With r²SCAN+rVV10, we obtain for the (10-1) face of Bi$_{2}$Mo$_{3}$Te$_{3}$ (C2/m) a surface energy γ of 0.30 J m-2.
Calculations on the (111) face of full-Heusler Co$_{2}$MnSn (outermost layer half a plane of Mn, subsurface Co) with r2SCAN meta-GGA yield a surface energy γ of 2.20 J m-2.
Calculations on the (0001) face of Ti$_{3}$O (P-31c) (outermost layer half a plane of O, subsurface 3 Ti) with r2SCAN meta-GGA yield a surface energy γ of 1.98 J m-2.
Calculations on the (02-21) surface of SrPbHg6Ti8O24 (R-3) with r2SCAN meta-GGA yield a surface energy γ of 1.07 J m-2.
With r²SCAN+rVV10, we obtain for the (110) face of LaSb$_{2}$ (Cmce) (outermost layer LaSb (out of LaSb$_{2}$), subsurface Sb (out of LaSb$_{2}$) and LaSb$_{2}$) a surface energy γ of 0.92 J m-2.
With DFT (PBEsol), we obtain for the (101) face of Sr$_{2}$Au$_{3}$Bi (P2$_{1}$/m) a surface energy γ of 0.58 J m-2.
With RPBE, we obtain for the (10-11) face of SmMn$_{6}$Ge$_{6}$ (P6/mmm) a surface energy γ of 1.28 J m-2.
Calculations on the (100) surface of InGa2Al3P6 (C2) (17.6 Å film) with MS-PBEl (remark: doubtful: it includes the strain energy of another functional's geometry) yield a surface energy γ of 0.82 J m-2.
With r2SCAN meta-GGA, we obtain for the (11-20) face of ZnTiN$_{2}$ (P3m1) a surface energy γ of 1.44 J m-2.
Calculations on the (20-1) face of Al$_{4}$GeO$_{8}$ (C2/m) (outermost layer O, subsurface Al) with r2SCAN meta-GGA yield a surface energy γ of 1.10 J m-2.
Calculations on the (201) face of Ga$_{2}$Se$_{3}$ (C2/m) with r2SCAN meta-GGA (remark: perhaps lowered by a distortion) yield a surface energy γ of 0.13 J m-2.
With r2SCAN meta-GGA, we obtain for the (111) face of Ta$_{2}$Fe$_{7}$ (Fmmm) a surface energy γ of 2.76 J m-2.
Calculations on the (100) face of A15 Nb$_{3}$Au with r2SCAN meta-GGA yield a surface energy γ of 2.34 J m-2.
Calculations on the (010) surface of Mg2HgSe3 (Cc) (6.4 Å film) with MACE-MPA-0 (machine-learned potential) yield a surface energy γ of 0.30 J m-2.
Calculations on the (001) face of BaZrN$_{2}$ (P4/nmm) with r2SCAN meta-GGA yield a surface energy γ of 0.60 J m-2.
Calculations on the (001) face of Ca$_{2}$BiF (P2$_{1}$/c) (film thickness 13.8 Å) with HSE06 hybrid DFT yield a surface energy γ of 0.39 J m-2.
With r2SCAN meta-GGA, we obtain for the (110) face of full-Heusler Co$_{2}$TiGa (outermost layer Co$_{2}$TiGa, subsurface Co$_{2}$TiGa) a surface energy γ of 2.30 J m-2.
Calculations on the (11-20) face of RhZn$_{2}$Ga (P6$_{3}$/mmc) (film thickness 10.4 Å) with r2SCAN meta-GGA yield a surface energy γ of 1.26 J m-2.
With r2SCAN meta-GGA, we obtain for the (331) face of MnTe (F-43m) (remark: may be polar) a surface energy γ of 0.48 J m-2.
With BEEF-vdW, we obtain for the (110) face of Au$_{8}$Ga$_{2}$Sb (C2/m) (film thickness 3.7 Å) (remark: doubtful: it includes the strain energy of another functional's geometry) a surface energy γ of 0.67 J m-2.
Calculations on the (110) surface of IrGe (Pnma) (7.5 Å film) with HSE03 (remark: doubtful: it includes the strain energy of another functional's geometry) yield a surface energy γ of 1.94 J m-2.
Calculations on the (010) surface of In4AsSb3 (C2/m) (8.3 Å film) with r²SCAN+D3(BJ)-ATM (remark: doubtful: it includes the strain energy of another functional's geometry) yield a surface energy γ of 0.57 J m-2.
Calculations on the (10-10) surface of LuGa3 (P63/mmc) with r2SCAN meta-GGA yield a surface energy γ of 1.07 J m-2.
Calculations on the (114) surface of Fe7Ge (I4/mmm) with r2SCAN meta-GGA yield a surface energy γ of 2.08 J m-2.